Calculated properties

r2SCAN run on o-HfO2 (Pca2_1), pair made of interstitial O and a substitutional Ti impurity at the Hf site (remark: Ti_Hf–O_i(-6) may not be converged) finished: metastable (5-/6-) charge transition level above the VBM = 5.00 eV
r2SCAN run on α-quartz SiO2, pair made of an interstitial K atom and a substitutional Al impurity at the Si site (remark: the host may rearrange around Al_Si–K_i(-2); some electrons of Al_Si–K_i(-2) may be the host's own) finished: metastable (-/2-) charge transition level above the VBM = 5.13 eV
HSE06 run on monoclinic ZrO2, pair made of a Zr-site vacancy and a substitutional Ta impurity at the Zr site (remark: the host may rearrange around Ta_Zr–v_Zr(0)) finished: metastable acceptor ionization energy (0/-) = 1.86 eV, metastable (0/-) charge transition level below the CBM = 3.35 eV